Simulation summary

1. orthorhombic TlHgAsS3 [Cmce, No. 64], conduction-band electrons: HSE06 with spin–orbit coupling Seebeck coefficient S at T = 900 K and doping concentration 1e+18 cm⁻³ -610 μV K⁻¹, Seebeck coefficient S at T = 900 K and doping concentration 1e+19 cm⁻³ -414 μV K⁻¹, Seebeck coefficient S at T = 900 K and doping concentration 1e+20 cm⁻³ -234 μV K⁻¹
2. Fd-3m Si(110) on I41/amd SrCu2O2(100): r2SCAN+rVV10 with HSE06 band edges VBM of Si relative to SrCu2O2 1.02 eV, CBM of Si relative to SrCu2O2 -0.958 eV
3. tetragonal Li2AgAuI4 [I-42m, No. 121]: r2SCAN+rVV10 shifted to the HSE06 gap RI at 589 nm (polarization ⊥ c) 2.18, refractive index at 589 nm for light polarized along c 2.15
4. orthorhombic CdAlSbS [I212121, No. 24]: HSE06 atomic volume 27 A^3/atom